Computed values

| Compound | Symmetry | Case | Functional | Remark | Result | experimental value |
|---|---|---|---|---|---|---|
| Pb2CdTe3 | P-3m1 | - | DFT (r2SCAN) | - | directionally averaged hole effective mass (harmonic mean) 0.432 m_0 | - |
| zincblende cadmium selenide | - | -2.4% uniaxial strain along [001] | PW91 | - | directionally averaged hole effective mass (harmonic mean) 0.127 m_0; elastic strain energy 1.350 meV/atom; longitudinal stress in uniaxial tension (+) or compression (−) -0.543 GPa | unstrained CdSe (P63mc): hole mass = 0.6 m_e |
| HfSiC2 | P3m1 | +0.8% biaxial strain in the (0001) plane | optB88-vdW | - | directionally averaged hole effective mass (harmonic mean) 1.296 m_0; elastic strain energy 1.405 meV/atom; mean in-plane stress σ_∥ (positive = tensile) 2.133 GPa | - |
| delafossite CuO2Sc | R-3m | +3% biaxial strain in the (10-10) plane | DFT (LDA) | doubtful | directionally averaged hole effective mass (harmonic mean) 0.926 m_0 | - |
| ordered Cd0.5Hg0.25Zn0.25S | P3m1 | +1.6% biaxial strain in the (0001) plane, other dimensions held | PBE+D3(BJ) | - | directionally averaged hole effective mass (harmonic mean) 0.252 m_0; elastic strain energy 4.735 meV/atom; mean in-plane stress σ_∥ (positive = tensile) 1.898 GPa | - |
| HfO8Sn3 | C222 | -0.75% biaxial strain in the (001) plane | DFT (r2SCAN) | doubtful | directionally averaged hole effective mass (harmonic mean) 2.605 m_0 | - |
| 6R-PbI2 | R-3m | sheet, 1 layer | r2SCAN+rVV10 | - | directionally averaged hole effective mass (harmonic mean) 1.117 m_0 | - |
| wurtzite GeC | P63mc | - | GFN1-xTB (tight binding) | - | directionally averaged hole effective mass (harmonic mean) 0.581 m_0 | - |
| O3-NaCoO2 | R-3m | +3% uniaxial strain along [1-100] | WC | doubtful | directionally averaged hole effective mass (harmonic mean) 4.484 m_0 | - |
| 2H-tin disulfide | P-3m1 | - | DFT (LDA) | - | directionally averaged hole effective mass (harmonic mean) 0.646 m_0 | - |
| C5Si4Ti | P3m1 | - | SCAN | - | directionally averaged hole effective mass (harmonic mean) 0.709 m_0 | - |
| KO6ScTaY | P4mm | - | PBE+D3(BJ) | doubtful | directionally averaged hole effective mass (harmonic mean) 1.820 m_0 | - |
| AlBAs2 | R3m | - | DFT-PBEsol | - | directionally averaged hole effective mass (harmonic mean) 0.219 m_0; isotropic shear modulus μ (Hill approximation) 59.45 GPa; modulus of elasticity (Hill average) 146.3 GPa; second-order elastic constant C11 165.7 GPa; second-order elastic constant C12 42.59 GPa | - |
| cubic perovskite CsF3Hg | - | at 5 GPa | DFT-PBE | doubtful | directionally averaged hole effective mass (harmonic mean) 0.756 m_0 | - |
| S5SeSn2Zr | - | two-dimensional (2D) nanosheet | DFT-PBEsol | - | directionally averaged hole effective mass (harmonic mean) 0.399 m_0; mixing energy relative to isostructural ZrSn2S6 and ZrSn2Se6 sheets -5.501 meV/atom | - |
| ordered W0.75Mo0.25Se2 | Pmm2 | - | GLLB-SC | - | directionally averaged hole effective mass (harmonic mean) 0.917 m_0 | - |